Computed values

Cu3 S2 Se2 Ta1 in Cmm2
functional: GGA-PBE
unit cell volume: 359.7 Å³
number of atoms in the cell: 16
volume per atom: 22.48 Å³

CsCl-type MgRh
functional: MACE-MPA-0 (machine-learned potential)
unit cell volume (Z = 1): 30.79 Å³

Al2 La6 N1 O1 in Fm-3m
functional: r²SCAN
unit cell volume: 1039 Å³
number of atoms in the cell: 40

brownmillerite Sr2MnGaO5
functional: r²SCAN
unit cell volume: 478.4 Å³
number of formula units Z: 4
volume per atom: 13.29 Å³